Calculated properties

Crystal & Symmetry & System & Method & Remark & Result \\
\hline
ZnNbO3F & C2/m, monoclinic & calculated at 300 K & r2SCAN meta-GGA & - & median heat-carrier MFP 21 nm; median phonon group velocity (heat-carrying modes) 2.9 km/s; median lifetime of heat-carrying phonons 6.5 ps \\
Cu13Ge2 & P-1, triclinic & - & r2SCAN meta-GGA & - & ρλ product along the least favorable axis 12.2 ×10⁻¹⁶ Ω m² \\
Nb3Cu2N & P4132, cubic & - & r2SCAN meta-GGA & - & magnitude of the Cu quadrupole coupling constant 6.35 MHz; highest nuclear quadrupole resonance frequency of copper 3.17 MHz; principal component of the electric field gradient at the nitrogen site -0.47 ×10²¹ V/m²; EFG asymmetry parameter η at the N site 0.00; magnitude of the N quadrupole coupling constant 0.233 MHz; highest nuclear quadrupole resonance frequency of nitrogen 0.175 MHz \\
CaAlSi & I41md, tetragonal & Ge(Si), 1 of 10 replaced & HSE06 hybrid DFT & - & near-Fermi-level density of states (DOS, window half-width ≈ 0.4 eV) 0.284 states/eV per atom \\
K4GeSe4 & P-43n, cubic & V(Se), Wyckoff position 24i (0.1, 0.35, 0.61), at the chemical potential limit that most favours the defect & r2SCAN+rVV10 with HSE06 band edges & further charges may be stable & formation energy with the Fermi level at midgap 0.93 eV \\
Au2GaAlSe4 & I-42m, tetragonal & - & PBEsol+D3(BJ) & - & minimum optical phonon frequency ω_min at the Γ point (imaginary modes negative) -36.48 cm⁻¹ \\
Zr3PtS & Cmcm & - & r2SCAN meta-GGA & metallic, and in good metals electrons carry most of the heat & B/G ratio 2.58; longitudinal wave speed c_L 5.05 km/s; v_t 2.55 km/s; Debye-averaged speed of sound 2.86 km/s; θ_D 315 K; minimum phonon thermal conductivity 0.77 W/mK \\
SrLaO4 & Cm & (010) surface, 10.1 Å film & r2SCAN+D3(BJ)-ATM & - & near-Fermi-level density of states (DOS, window half-width ≈ 0.2 eV) 1.172 states/eV per atom \\
norbergite (Mg3SiO4F2) & - & - & HSE06 hybrid DFT & - & calculated band-gap energy 7.19 eV \\
Ca3HfZr2N6 & C2/m, monoclinic & - & AM05 & doubtful: it includes the strain energy of another functional's geometry & energy of mixing ΔE_mix (reference states: CaHfN2 and CaZrN2, both in space group R-3m) 0.894 meV atom⁻¹ \\
Al2O3 & Pna21, orthorhombic & calculated at 300 K & r2SCAN meta-GGA & - & phonon frequency below which 50% of the heat is carried 110 cm⁻¹; phonon frequency below which 90% of the heat is carried 308 cm⁻¹ \\
K4MgNp3O12 & Im-3m, cubic & - & r2SCAN shifted to the HSE06 gap & - & long-wavelength refractive index 2.02; high-frequency relative permittivity 4.09; refractive index at 589 nm 2.08; Abbe's number 24; photon energy at which the direct absorption coefficient reaches 1 μm⁻¹ 4.49 eV; calculated optical absorption onset relative to E_g 0.82 eV \\
LiWSbO6 & Pbcn, orthorhombic & - & r2SCAN meta-GGA & - & atomic volume 11.3 Å^3/atom \\
SrNiAuZn & R3m, rhombohedral & - & MACE-MPA-0 (machine-learned potential) & - & minimum optical phonon frequency ω_min at the Γ point (imaginary modes negative) 65.27 cm⁻¹ \\
amorphous indium magnesium oxide (In0.79Mg0.21O1.395) & - & - & r2SCAN+rVV10 & a learned potential made the glass & Cahill–Pohl κ_min at 300 K 0.94 W/mK; Cahill minimum lattice thermal conductivity κ_min at high temperature 1.1 W/mK; longitudinal speed of sound 5.19 km/s; transverse speed of sound 2.66 km/s \\
Ag6ScF12 & R-3, rhombohedral & - & r2SCAN meta-GGA & - & NN Sc–F separation 2.02 Å; NN Ag–F separation 2.17 Å \\
Ba2VP4 & I-42d & double counting: fixed, bands: pbesol, kelvin: 600 & PBEsol+DMFT at 600 K with a fixed double counting & - & minimum of the magnetic-ion character at the VBM and at the CBM (DMFT, 0 if gapless or if the gap is set by a wide band) 0.00 % \\
Hf2N2Se & P63/mmc, hexagonal & +1.5% biaxial strain in (0001), no Poisson relaxation & DFT (PBEsol) & - & minimum optical phonon frequency ω_min at the Γ point (imaginary modes negative) 50.00 cm⁻¹ \\
CaAl2S4 & Pnma, orthorhombic & calculated at 600 K & r2SCAN meta-GGA & - & third-order force as a percentage of the second-order force for classical thermal displacements 24; percent of heat-carrying phonon scattering due to four-phonon processes 9; off-diagonal contribution to lattice thermal conductivity in percent 24 \\
Ca3Zn & Cmcm, orthorhombic & - & r2SCAN meta-GGA & - & net magnetic moment μ 0.07 μ_B/atom \\
Cs2Y2USe6 & C2/m, monoclinic & - & r2SCAN+rVV10 & - & calculated minimum direct band gap 0.84 eV; calculated SOC-corrected band gap 0.81 eV \\
Sr2PdLiAs2 & P-6m2, hexagonal & -0.5% uniaxial strain parallel to [010] & PET-MAD-S 1.6 (machine-learned potential) & - & strain-induced change in total energy 0.157 meV atom⁻¹; uniaxial tensile stress (negative in compression) -0.397 GPa \\
Na2TaBiO6 & R3, rhombohedral & (10-10) in-plane biaxial strain of -0.8% & DFT (PBEsol) & - & atomic volume 12.3 Å^3/atom \\
Ba6N3IBr2 & P-3m1, trigonal & - & r2SCAN+rVV10 & - & NN Ba–N separation 2.79 Å; NN Ba–Br separation 3.43 Å; NN Ba–I separation 3.62 Å \\
Nb3Al2C & P4132, cubic & O(i) & DFT (PBEsol) & - & E_b of one added O atom 1.98 eV; V(host + one O atom) − V(host) 8.5 Å3; change in total magnetic moment of the cell on adding one O atom 0.00 μB \\
Li2ZnSnSe4 & Pc & - & optB86b-vdW & - & formation energy -0.80 eV per atom \\
C14H12Cl6Si2 & P-1, triclinic & - & r2SCAN+rVV10 & - & energy offset between the first and second valence bands 0.12 eV \\
zircon-type YAsO4(101) & I41/amd, tetragonal & Y termination above 2 O, from the bulk band edges & r2SCAN meta-GGA & - & E_vac − E_VBM 6.05 eV \\
γ-MnS & P63mc, hexagonal & - & r2SCAN shifted to the HSE06 gap & - & photon energy at which the direct absorption coefficient reaches 1 μm⁻¹ 4.10 eV; calculated optical absorption onset relative to E_g 0.17 eV; photon energy at which the direct absorption coefficient reaches 10 μm⁻¹ 4.21 eV; α_dir(589 nm) 0.00 per μm; maximum theoretical PV efficiency for a 0.5-micrometer-thick absorber (direct absorption only) 0.0 % \\
NiAgIn2 & P21/m & on the lattice of NiAgSn2 & DFT-LDA & - & near-Fermi-level density of states (DOS, window half-width ≈ 0.2 eV) 0.524 states/eV per atom \\
BaRu2O8 & C2/m, monoclinic & - & r2SCAN meta-GGA & - & average spin moment per Ru atom including induced moments 0.99 μB \\
CoPt2O6 & P-31m, trigonal & - & r2SCAN+U & - & phonon free energy at 50 K 71 meV atom⁻¹; phonon free energy at 100 K 70 meV atom⁻¹; phonon free energy at 200 K 62 meV atom⁻¹; phonon free energy at 298 K 48 meV atom⁻¹; phonon free energy at 600 K -32 meV atom⁻¹; phonon free energy at 1000 K -193 meV atom⁻¹ \\